{"compound": "CdCl2-type cadmium bromide", "system": "electron transport", "method": "r2SCAN with spin–orbit coupling", "Seebeck coefficient α for a doping density of 1e+18/cm³ at 300 K [μV/K]": -336, "Seebeck coefficient α for a doping density of 1e+19/cm³ at 300 K [μV/K]": -154, "Seebeck coefficient α for a doping density of 1e+20/cm³ at 300 K [μV/K]": -42}
{"compound": "Au2B2SeS3", "space_group": "C2", "system": "electron transport", "method": "HSE06 with spin–orbit coupling", "Seebeck coefficient α for a doping density of 1e+18/cm³ at 300 K [μV/K]": -349, "Seebeck coefficient α for a doping density of 1e+19/cm³ at 300 K [μV/K]": -165, "Seebeck coefficient α for a doping density of 1e+20/cm³ at 300 K [μV/K]": -48}
{"compound": "strontium silver fluoride (SrAg6F8)", "space_group": "R-3", "system": "p-type carriers", "method": "HSE06 with spin–orbit coupling", "remark": "The holes are so heavy that they may hop rather than move in bands, which the calculation assumes", "Seebeck coefficient α for a doping density of 1e+18/cm³ at 300 K [μV/K]": 779, "Seebeck coefficient α for a doping density of 1e+19/cm³ at 300 K [μV/K]": 580, "Seebeck coefficient α for a doping density of 1e+20/cm³ at 300 K [μV/K]": 382, "Seebeck coefficient α for a doping density of 1e+21/cm³ at 300 K [μV/K]": 188}
{"compound": "indium aluminum telluride (InAlTe2)", "space_group": "I4/mcm", "system": "electron transport", "method": "HSE06 with spin–orbit coupling", "Seebeck coefficient α for a doping density of 1e+18/cm³ at 300 K [μV/K]": -288, "Seebeck coefficient α for a doping density of 1e+19/cm³ at 300 K [μV/K]": -190, "Seebeck coefficient α for a doping density of 1e+20/cm³ at 300 K [μV/K]": -67}
{"compound": "WMo3Se4S4", "space_group": "P3m1", "system": "electrons", "method": "HSE06 with spin–orbit coupling", "Seebeck coefficient α for a doping density of 1e+18/cm³ at 300 K [μV/K]": -456, "Seebeck coefficient α for a doping density of 1e+19/cm³ at 300 K [μV/K]": -258, "Seebeck coefficient α for a doping density of 1e+20/cm³ at 300 K [μV/K]": -77, "Seebeck coefficient α for a doping density of 1e+21/cm³ at 300 K [μV/K]": -31}
{"compound": "potassium molybdenum selenide (KMo3Se3)", "space_group": "P6_3/m", "system": "p-type carriers", "method": "r2SCAN with spin–orbit coupling", "remark": "The undoped crystal's own electrons and holes change the coefficient by 10 μV/K or more up to 10²⁰ per cm³ at 300 K, up to 10²⁰ at 600 K and up to 10²⁰ at 900 K, and the second set's often at heavier doping and lower temperature too. Those values, of which some even have their sign reversed, hang on the overlap, and on giving electrons and holes the same relaxation time. r2SCAN can close a real gap. HSE06 gives these bands no gap", "Seebeck coefficient α for a doping density of 1e+18/cm³ at 300 K [μV/K]": -1, "Seebeck coefficient α for a doping density of 1e+19/cm³ at 300 K [μV/K]": 4}
{"compound": "CsCl-type cesium auride", "system": "electron transport", "method": "HSE06 with spin–orbit coupling", "Seebeck coefficient α for a doping density of 1e+18/cm³ at 300 K [μV/K]": -425, "Seebeck coefficient α for a doping density of 1e+19/cm³ at 300 K [μV/K]": -233, "Seebeck coefficient α for a doping density of 1e+20/cm³ at 300 K [μV/K]": -80}
{"compound": "magnesium molybdenum sulfide (MgMo3S4)", "space_group": "P-1", "system": "p-type carriers", "method": "HSE06 with spin–orbit coupling", "Seebeck coefficient α for a doping density of 1e+18/cm³ at 300 K [μV/K]": 618, "Seebeck coefficient α for a doping density of 1e+19/cm³ at 300 K [μV/K]": 421, "Seebeck coefficient α for a doping density of 1e+20/cm³ at 300 K [μV/K]": 235, "Seebeck coefficient α for a doping density of 1e+21/cm³ at 300 K [μV/K]": 89}